First-principles data

When Hf4PbSiAs6 in I-42m, #121 is calculated with PBEsol, the lowest optical phonon at the zone centre (negative if imaginary) is 59.49 cm⁻¹.